Crystal, Symmetry, Case, Functional, Zero-phonon transition energy for electron capture by the q = +2 defect [eV], "Relaxation energy E_rel (electron capture, initial charge +2) [eV]", Average phonon energy for electron capture in charge state +2 [meV], Huang–Rhys factor (lower bound) for electron capture in the +2 charge state, Classical energy barrier to non-radiative electron capture by the defect in charge state +2 [eV], PL peak position for radiative electron capture by the +2 charge state [eV]
Ta6O13(TeO3)2, P63/m, Te vacancy, r2SCAN+rVV10 with HSE06 band edges, 2.34, 1.55, 49, 31.7, 0.10, 0.79